SnTiO4 [Cmmm, orthorhombic], vacancy on the tin sublattice
functional: HSE06
remark: By its imaginary polar vibration the perfect crystal would distort at 0 K, and these numbers are for the undistorted form
(2+/1+) level's depth below the conduction band minimum: 3.16 eV
(1+/1-) level relative to the valence band maximum: 1.17 eV
(1+/1-) level's depth below the conduction band minimum: 2.23 eV